First-principles data

formula & space group & case & theory & result \\
\hline
Fe$_{2}$Pd$_{8}$Ge & C2/m & - & r²SCAN & average QTAIM atomic volume of Fe 10.6 Å^3; average QTAIM atomic volume of Pd 15.7 Å^3; average QTAIM atomic volume of Ge 13.4 Å^3 \\
Na$_{3}$PtO$_{4}$ & P2/c & - & r²SCAN & heat of formation -1.29 eV atom⁻¹ \\
TaNbIrPt & Pmmm & - & r²SCAN & mean atomic volume 15.9 Å3/atom \\
Pd$_{8}$CuTe$_{2}$ & Immm & - & r²SCAN & unscreened intraband plasma energy 3.74 eV; minimum unscreened plasma energy over polarizations 3.21 eV; −ε′/ε″ (633 nm) 0.44; solar absorptance at zero transmittance 35 %; visible light transmittance of a 10 nm film 25 %; spectral width of the hyperbolic regime 0.00 eV \\
RbMnScTe$_{3}$ & Cmcm & - & r2SCAN+rVV10 & splitting between the top valence band and the next same-spin band 0.07 eV \\
Cs5IF4 & C2/m & - & HSE & calculated min. direct gap 4.50 eV; calculated SOC-corrected band gap 4.37 eV; calculated SOC-corrected minimum direct gap 4.37 eV \\
Cs$_{4}$NbO$_{4}$ & I$\bar{4}$ & (101) face & r2SCAN+rVV10 & surface formation energy 0.15 J m-2 \\
LaAcTh2As4 & P2/m & - & r2SCAN+rVV10 & Fermi-level density of states 0.40 per eV per atom \\